Within r2SCAN+rVV10 with HSE06 band edges, a ScAl3N4(010) [wurtzite (11-20)]/NiPS3(001) junction is found to have a valence band offset ΔE_v (positive if lower in NiPS3) of 0.611 eV and a conduction band offset ΔE_c (positive if lower in NiPS3) of 2.66 eV.
LuRuB2 [Pnma] was studied in DFT-r2SCAN, where its magnetization M equals 0.00 μB/atom.
Within DFT-r2SCAN, CaCuSb [P63/mmc] is found to have a magnetization M of 0.00 μB/atom.
SmBiO4 [P21/c] was studied in DFT-r2SCAN (remark: 4f moments left out), where its magnetization M equals 0.00 μB/atom.
Within DFT-r2SCAN, Hf4Ir5Zn [P4/mmm] is found to have an absorptive part ε_2 of the interband dielectric function averaged from 800 to 2500 nm of 22.
Within DFT-r2SCAN, PtRuO4 [Cmmm] is found to have a cohesive energy including spin-orbit coupling of 4.71 eV atom⁻¹.
Within r2SCAN+rVV10 with HSE06 band edges, Cmcm ZrSi2(021) on P21/c Pb2O3(10-1) (remark: this method failed a lab check: a barrier's change between two metals on one substrate) is found to have an electron Schottky barrier of 0.05 eV and a hole Schottky barrier of 1.94 eV.
Within DFT-r2SCAN, Ba2TiRuO6 [Fm-3m] is found to have a second-order elastic constant C11 of 319 GPa, a second-order elastic constant C12 of 116 GPa and a second-order elastic constant C44 of 109 GPa.
EuGe [Cmcm] was studied in r2SCAN+U, where its mean Eu spin magnetic moment including the spin polarization it induces equals 7.16 μB.
Within r2SCAN+rVV10, GeAs2Te4 [R-3m] (treated as non-magnetic) is found to have a bulk modulus B_0 of 37 GPa.
A random alloy of BaNb0.75Ti0.25O3 [Pm-3m] was studied in DFT-r2SCAN, where its heat of mixing equals -13.0 meV/atom, its regular solution parameter Ω equals -0.346 eV per shared site, its total spin moment per atom equals 0.01 μB/atom, its density equals 6.55 g/cm3 and its deviation from Vegard's law, (V − V_Vegard)/V_Vegard equals 0.1 %.
Within DFT-HSE06, a randomly mixed alloy of InAsSb (Sb content 62.2%) [F-43m] is found to have a theoretical E_g^SOC of 0.05 eV and a theoretical bandgap bowing coefficient b of 0.65 eV.
Ti4CrPd3 [P4/mmm] was studied in DFT-r2SCAN, where its ρλ along the worst axis equals 19.6 ×10⁻¹⁶ Ω m² and its charge-current spin polarization P_j equals -6 %.
CaPdGeO5 [C2/c] was studied in DFT-r2SCAN, where its d_NN(Ge–O) equals 1.75 Å, its d_NN(Pd–O) equals 1.96 Å and its d_NN(Ca–O) equals 2.22 Å.
CdI2-type MgCl2 was studied in r2SCAN+D3(BJ), where its lowest Γ-point phonon frequency excluding acoustic modes (imaginary reported as negative) equals 164.6 cm⁻¹, its mean κ_lat (T = 300 K) equals 7.809 W/mK, its κ_L (⊥ c, 300 K) equals 10.88 W/mK and its Tr(κ_L)/3 at 300 K with zero isotopic mass variance equals 8.003 W/mK.
Within r2SCAN+rVV10, Pm-3m SrHg(100) on I4/mcm CsN3(100) is found to have a closest atomic contact across the interface of 2.69 Å and an interface dipole potential step ΔV of 1.68 eV.
A (11-20)-oriented surface of TaVCrC2 [R3m] (8.9-Å-thick slab) was studied in DFT-HSE06, where its mean density of states in a window of roughly ±0.2 eV centred on E_F equals 0.248 states/eV per atom, its electron spin polarization in an energy window around E_F equals 1.06 % and its largest local magnetic moment (spin contribution) equals 2.250 μB.
Within DFT-PBEsol, ZrRuFeAl [F-43m] is found to have a volume of 14.3 Å3/atom.
A (1 0 1)-oriented surface of La2Sc3Ga4 [P21/c] was studied in r2SCAN+rVV10, where its workfunction equals 3.22 eV.
YOF(0001) with an Ag(111) overlayer was studied in r2SCAN+rVV10 (remark: this method failed a lab check: work of separation), where its separation work equals 0.45 J/m2.
Ca2TaVO6 [P21/c] was studied in DFT-HSE06, where its theoretical electronic band gap equals 2.59 eV.
Mg2CoAl3 [P63/mmc] was studied in PET-OMat-S (machine-learned potential), where its lowest Γ-point phonon frequency excluding acoustic modes (imaginary reported as negative) equals 121.2 cm⁻¹.
Within HSE06 + SOC, free carriers (electrons) in Na3As-type Rb3Sb is found to have a thermoelectric power (TEP) at 600 K with doping of 1e+18 per cubic centimetre of -343 μV K⁻¹, a thermoelectric power (TEP) at 600 K with doping of 1e+19 per cubic centimetre of -171 μV K⁻¹ and a thermoelectric power (TEP) at 600 K with doping of 1e+20 per cubic centimetre of -58 μV K⁻¹.
Within DFT-r2SCAN, Mg4IrAg3 [P4/mmm] is found to have a DOS at the Fermi level (SOC included) of 0.26 per eV per atom.